First-principles data

formula, symmetry, system, method, high-frequency dielectric constant used as input to AMSET
triclinic LiCuAsP3, P-1, "temperature: 600, bands: hse06, carriers: holes, doping: 19", perturbation theory (r2SCAN), 11.6
zincblende beryllium selenide, -, -, perturbation theory (r2SCAN), 5.6
rhombohedral Y4NiRh3BiTe3, R3m, "temperature: 600, bands: hse06, carriers: holes, doping: 19", perturbation theory (r2SCAN), 16.6
monoclinic ordered In0.25Ga0.75N, Cm, -, perturbation theory (r2SCAN), 6.0
monoclinic yttrium oxytungstate, -, -, perturbation theory (r2SCAN), 4.5